Q: What does r2SCAN with HSE06 band edges give for substitutional chlorine on the oxygen site in triclinic GeAt4O12 (P-1) (2i, frac. coords. 0.16 0.24 0.88, atomic μ fixed by the host's decomposition phases)?
A: The formation energy for E_F in the middle of the band gap is 1.63 eV.

Q: What does r2SCAN with HSE06 band edges give for Cs vacancy in CsLiCN2 (P2/c) (in the growth that favours it most) (remark: further charges may be stable)?
A: The formation energy for E_F in the middle of the band gap is 0.55 eV.

Q: What does r2SCAN+rVV10 with HSE06 band edges give for I on Se's site in Rb3GePSe7 (P-1) (site 2i at 0.47 0.48 0.7, in the growth that favours it most)?
A: The formation energy for E_F in the middle of the band gap is 1.36 eV.

Task: estimate the r2SCAN with HSE06 band edges result for a copper-on-magnesium antisite in orthorhombic MgCu2SiSe4 (Pmn21) (optimal growth conditions for forming the defect).
Answer: formation energy for E_F in the middle of the band gap -0.21 eV

Q: What does r2SCAN+rVV10 with HSE06 band edges give for Mg on Ga's site in CdGaSbSe (R3m) (in the growth that favours it most)?
A: The formation energy for E_F in the middle of the band gap is 1.19 eV.

Q: What does r2SCAN+rVV10 with HSE06 band edges give for substitutional potassium on the barium site in monoclinic Al2CaBa2P4 (C2/m) (optimal growth conditions for forming the defect)?
A: The formation energy for E_F in the middle of the band gap is 0.18 eV.

Q: What does r2SCAN with HSE06 band edges give for substitutional carbon on the indium site in cubic InAuZr (F-43m) (optimal growth conditions for forming the defect)?
A: The formation energy for E_F in the middle of the band gap is 5.86 eV.

Task: estimate the r2SCAN+rVV10 with HSE06 band edges result for a selenium-on-cadmium antisite in orthorhombic Cd3HgSe4 (Pmn21) (Wyck. 2a, frac. coords. 0 0.83 0.5, most defect-favoring growth limit).
Answer: formation energy for E_F in the middle of the band gap 1.34 eV

Task: estimate the r2SCAN with HSE06 band edges result for substitutional cadmium on the silver site in monoclinic Ag2CO3 (P21/m) (reservoirs: phases into which the host would decompose).
Answer: formation energy for E_F in the middle of the band gap 1.41 eV

Task: estimate the r2SCAN+rVV10 with HSE06 band edges result for substitutional nitrogen on the phosphorus site in orthorhombic BaP4Te2 (Pnma) (position 8d, fractional coordinates 0.07, 0.01, 0.46, growth limit with the lowest E_form for this defect) (remark: further charges may be stable).
Answer: formation energy for E_F in the middle of the band gap 1.68 eV

Q: What does r2SCAN with HSE06 band edges give for N on S's site in Cu2SiS3 (Cmc21) (site 4a at 0 0.34 0.84, in the growth that favours it most)?
A: The formation energy for E_F in the middle of the band gap is 1.15 eV.

Q: What does r2SCAN with HSE06 band edges give for a fluorine-on-tellurium antisite in tetragonal CuSrTeF (P4/nmm) (optimal growth conditions for forming the defect)?
A: The formation energy for E_F in the middle of the band gap is 1.96 eV.

Q: What does r2SCAN+rVV10 with HSE06 band edges give for substitutional fluorine on the tellurium site in rock-salt BaTe (Fm-3m) (optimal growth conditions for forming the defect)?
A: The formation energy for E_F in the middle of the band gap is 0.16 eV.

Q: What does r2SCAN+rVV10 with HSE06 band edges give for N on S's site in W3Se4S2 (P-6m2) (in the growth that favours it most) (remark: The perfect crystal gains by a distortion that a defect or a carrier set off in another calculation, so it is probably unstable at 0 K, and these numbers are for the undistorted form)?
A: The formation energy for E_F in the middle of the band gap is 1.20 eV.

Task: estimate the r2SCAN with HSE06 band edges result for a vacancy on the gallium sublattice in tetragonal GaNi2Ti2Sb (I-42d) (optimal growth conditions for forming the defect) (remark: further charges may be stable).
Answer: formation energy for E_F in the middle of the band gap 3.35 eV

Task: estimate the r2SCAN with HSE06 band edges result for substitutional zirconium on the scandium site in rhombohedral ScY3O6 (R-3) (3b site (0, 0, 0.5), under growth conditions most favorable to the defect).
Answer: formation energy for E_F in the middle of the band gap -1.40 eV